- C10H4O2S4 (space group P-1): r2SCAN+rVV10 shifted to the HSE06 gap refractive index nearly perpendicular to (100) at a wavelength of 589 nm 1.78, refractive index (589 nm, 46° from c) 2.48, refractive index for 589 nm light polarised at an angle of 39° to the b-axis 3.02
- Rb2BaP2O7 (space group R32): r2SCAN shifted to the HSE06 gap refractive index perpendicular to the c axis at 589 nm 1.56, refractive index nc at 589 nm 1.54
- alpha-MoCl3 (space group C2/m): r2SCAN+U+rVV10 shifted to the HSE06 gap refractive index n for 589 nm light polarised normal to (001) 2.06, real part of the refractive index for E ∥ a at 589 nm 2.15, real part of the refractive index for E ∥ b at 589 nm 2.15
- Ti2PS10 (space group P21212): r2SCAN+rVV10 shifted to the HSE06 gap real part of the refractive index for E ∥ a at 589 nm 2.92, real part of the refractive index for E ∥ b at 589 nm 2.65, refractive index nc at 589 nm 2.58
- La2MgVO6 (space group R-3): r2SCAN+U shifted to the HSE06 gap refractive index perpendicular to the c axis at 589 nm 2.24, refractive index nc at 589 nm 2.23
- Na2PbHgF8 (space group P2/m): r2SCAN shifted to the HSE06 gap refractive index (589 nm, 43° from c) 1.49, real part of the refractive index for E ∥ b at 589 nm 1.55, refractive index n at 46° from [100] (λ = 589 nm) 1.58
- K2Se2O5 (space group P1): r2SCAN shifted to the HSE06 gap refractive index n at 22° from [100] (λ = 589 nm) 1.57, refractive index for 589 nm light polarised at an angle of 34° to the b-axis 1.70, refractive index (589 nm, 51° from c) 1.74
- Ca2SnTe3 (space group P-3m1): r2SCAN+rVV10 shifted to the HSE06 gap refractive index perpendicular to the c axis at 589 nm 3.90, refractive index nc at 589 nm 3.54